Compound  Symmetry  Functional  Unit cell volume [Å³]  Number of formula units Z
Cl₆CoScTl  C2, no. 5  r²SCAN+U+rVV10  492.8  2